{"formula": "As₂S₂.₈₃₃O₀.₁₆₇", "sg": "#14", "case": "random solid solution", "xc": "hybrid DFT (HSE06)", "Eg to the CB edge at Γ [eV]": 2.85, "band gap from the valence band maximum to the conduction band edge near k = (0.03, 0, 0.38) [eV]": 2.91}
{"formula": "ZnSn0.125Ge0.875P2", "sg": "I-42d", "case": "random alloy", "xc": "hybrid DFT (HSE06)", "energy gap to the conduction band edge at the zone-boundary point k = (0.5, 0.5, 0) [eV]": 1.99, "band gap from the valence band maximum to the conduction band edge near k = (0, 0, 0.66) [eV]": 2.12}